We ran r2SCAN on B at an interstitial site (Bᵢ) in MnNi₅ [Cmmm] and found that its B binding energy (one added atom) is -0.04 eV, its effective volume of one added boron atom is 8.5 Å3 and its Δμ_tot of the cell upon incorporation of a single B atom is -1.29 Bohr magnetons.